Computed values

Cs2IBr (Fm-3m) / SevenNet-l3i5 (machine-learned potential) / unit cell volume (16 atoms) 744.2 Å³